Formula, Space group, Functional, Result
CaCu5In, I-4m2, r²SCAN, Ca 3d PDOS at E_F (states/eV/Ca atom) 0.47; Cu 3d PDOS at E_F (states/eV/Cu atom) 0.089; In 5s PDOS at E_F (states/eV/In atom) 0.069; In 5p PDOS at E_F (states/eV/In atom) 0.50
GaZnNiMn, F-43m, r²SCAN, Mn 3d PDOS at E_F (states/eV/Mn atom) 0.43; Ni 3d PDOS at E_F (states/eV/Ni atom) 0.58; Zn 3d PDOS at E_F (states/eV/Zn atom) 0.008; Ga 4s PDOS at E_F (states/eV/Ga atom) 0.055; Ga 4p PDOS at E_F (states/eV/Ga atom) 0.26
Cu₂Ni₃Sc, P6/mmm, r²SCAN, Sc 3d PDOS at E_F (states/eV/Sc atom) 0.50; Ni 3d PDOS at E_F (states/eV/Ni atom) 0.87; Cu 3d PDOS at E_F (states/eV/Cu atom) 0.13
AlCu₃, R-3m, r²SCAN, Cu 3d PDOS at E_F (states/eV/Cu atom) 0.097; Al 3p PDOS at E_F (states/eV/Al atom) 0.38
Zn₃CuLa₂, Fmmm, r²SCAN, La 5d PDOS at E_F (states/eV/La atom) 1.20; La 4f PDOS at E_F (states/eV/La atom) 0.14; Cu 3d PDOS at E_F (states/eV/Cu atom) 0.078; Zn 3d PDOS at E_F (states/eV/Zn atom) 0.010
Pt₉YCa₂, R-3m, r²SCAN, Ca 3d PDOS at E_F (states/eV/Ca atom) 0.14; Y 4d PDOS at E_F (states/eV/Y atom) 0.38; Pt 5d PDOS at E_F (states/eV/Pt atom) 0.54
Co5Ir, Amm2, r²SCAN, Co 3d PDOS at E_F (states/eV/Co atom) 0.72; Ir 5d PDOS at E_F (states/eV/Ir atom) 0.70
NaAgSbBr6, P312, r2SCAN+rVV10, Ag 4d PDOS at E_F (states/eV/Ag atom) 0.82; Sb 5s PDOS at E_F (states/eV/Sb atom) 0.77; Sb 5p PDOS at E_F (states/eV/Sb atom) 0.012; Br 4p PDOS at E_F (states/eV/Br atom) 0.60
Ga₂NiCa₃, Pnma, r²SCAN, Ca 3d PDOS at E_F (states/eV/Ca atom) 0.44; Ni 3d PDOS at E_F (states/eV/Ni atom) 0.59; Ga 4s PDOS at E_F (states/eV/Ga atom) 0.025; Ga 4p PDOS at E_F (states/eV/Ga atom) 1.05
MnNb₃, Cmcm, r²SCAN, Nb 4d PDOS at E_F (states/eV/Nb atom) 0.71; Mn 3d PDOS at E_F (states/eV/Mn atom) 0.82
RuFeV₆, Cmmm, r²SCAN, V 3d PDOS at E_F (states/eV/V atom) 0.54; Fe 3d PDOS at E_F (states/eV/Fe atom) 0.50; Ru 4d PDOS at E_F (states/eV/Ru atom) 0.23
MoCoIr2, Amm2, r²SCAN, Mo 4d PDOS at E_F (states/eV/Mo atom) 0.57; Co 3d PDOS at E_F (states/eV/Co atom) 0.58; Ir 5d PDOS at E_F (states/eV/Ir atom) 0.48
IrCo₂Nb, Cmcm, r²SCAN, Nb 4d PDOS at E_F (states/eV/Nb atom) 0.29; Co 3d PDOS at E_F (states/eV/Co atom) 0.57; Ir 5d PDOS at E_F (states/eV/Ir atom) 0.37
Sn₄AlAu₅, P-1, r²SCAN, Au 5d PDOS at E_F (states/eV/Au atom) 0.084; Al 3p PDOS at E_F (states/eV/Al atom) 0.37; Sn 5s PDOS at E_F (states/eV/Sn atom) 0.083; Sn 5p PDOS at E_F (states/eV/Sn atom) 0.46
MoW₄Ta, P2₁/m, r²SCAN, Ta 5d PDOS at E_F (states/eV/Ta atom) 0.23; W 5d PDOS at E_F (states/eV/W atom) 0.28; Mo 4d PDOS at E_F (states/eV/Mo atom) 0.34
Ga₂Pd₂Ba, P2₁/c, r²SCAN, Ba 5d PDOS at E_F (states/eV/Ba atom) 0.46; Pd 4d PDOS at E_F (states/eV/Pd atom) 0.17; Ga 4s PDOS at E_F (states/eV/Ga atom) 0.051; Ga 4p PDOS at E_F (states/eV/Ga atom) 0.49
BiAuPd, I4mm, r²SCAN, Pd 4d PDOS at E_F (states/eV/Pd atom) 0.22; Au 5d PDOS at E_F (states/eV/Au atom) 0.074; Bi 6s PDOS at E_F (states/eV/Bi atom) 0.028; Bi 6p PDOS at E_F (states/eV/Bi atom) 0.50
Ga₂V₆C, I4/mmm, r²SCAN, V 3d PDOS at E_F (states/eV/V atom) 0.58; Ga 4s PDOS at E_F (states/eV/Ga atom) 0.004; Ga 4p PDOS at E_F (states/eV/Ga atom) 0.059; C 2p PDOS at E_F (states/eV/C atom) 0.027
Pt₆Ni₂Fe, Fmmm, r²SCAN, Fe 3d PDOS at E_F (states/eV/Fe atom) 0.21; Ni 3d PDOS at E_F (states/eV/Ni atom) 0.76; Pt 5d PDOS at E_F (states/eV/Pt atom) 0.41
AlTi₂B₆, P6/mmm, r²SCAN, Ti 3d PDOS at E_F (states/eV/Ti atom) 0.46; Al 3p PDOS at E_F (states/eV/Al atom) 0.038; B 2p PDOS at E_F (states/eV/B atom) 0.063
Sr3LaBiCu2HgO10, P1, r2SCAN+U, Hg 5d PDOS at E_F (states/eV/Hg atom) 0.009; O 2p PDOS at E_F (states/eV/O atom) 0.12
Mg4Au5Bi, P4/mmm, r²SCAN, Au 5d PDOS at E_F (states/eV/Au atom) 0.046; Bi 6s PDOS at E_F (states/eV/Bi atom) 0.031; Bi 6p PDOS at E_F (states/eV/Bi atom) 0.43
Cr₃Ni₃Li₄Te₂O₁₆, Cm, r2SCAN+U, Ni 3d PDOS at E_F (states/eV/Ni atom) 0.19; Cr 3d PDOS at E_F (states/eV/Cr atom) 0.40; Te 5s PDOS at E_F (states/eV/Te atom) 0.003; Te 5p PDOS at E_F (states/eV/Te atom) 0.003; O 2p PDOS at E_F (states/eV/O atom) 0.13
InPdRh₂B, P4/mmm, r²SCAN, Rh 4d PDOS at E_F (states/eV/Rh atom) 0.16; Pd 4d PDOS at E_F (states/eV/Pd atom) 0.076; In 5s PDOS at E_F (states/eV/In atom) 0.00; In 5p PDOS at E_F (states/eV/In atom) 0.059; B 2p PDOS at E_F (states/eV/B atom) 0.029